Computed values

1. a-Te-Ge (36 at.% Ge, balance Te): r2SCAN+rVV10 (remark: a learned potential made the glass; this method failed its lab check; its conductivities tend to be low) diffuson thermal conductivity (Allen-Feldman) at room temperature 0.144 W m⁻¹ K⁻¹, 300 K thermal diffusivity 0.119 mm²/s
2. CuFe2As2O10H2 (space group P-1), 300 K: r2SCAN+U κ_L along a in a single 100 nm grain 2.8 W m⁻¹ K⁻¹
3. SnHfS2Se2 (space group P3m1), on the lattice of SnPtS2Se2: r2SCAN+rVV10 minimum optical phonon frequency ω_min at the Γ point (imaginary modes negative) 21.28 cm^-1
4. Ag5Pt3 (space group R-3m): WC (remark: doubtful) electronic DOS in a window of about ±0.2 eV centered on the Fermi energy 0.391 states/eV per atom
5. Zn11Nd (space group I4_1/amd): r²SCAN maximum ρλ over the transport axes 25.2 ×10⁻¹⁶ Ω m²
6. CdMg2Se3 (space group Cc): r2SCAN+rVV10 (remark: without LO-TO splitting) ω_max(Γ) 302 cm^-1
7. Sn2Ga2In (space group I4/mmm): r²SCAN width of the hyperbolic frequency range 0.00 eV, interband ε_2 averaged over 800–2500 nm 57
8. Au4LaGe2 (space group Cmmm): r²SCAN ω_p 5.37 eV, rms electron group velocity at E_F 8.78 ×10⁵ m/s, λ × ρ_0 15.5 ×10⁻¹⁶ Ω m², minimum unscreened plasma frequency 5.12 eV, Drude plasma energy (maximum over directions) 5.64 eV, resistivity × MFP along the best axis 14.0 ×10⁻¹⁶ Ω m²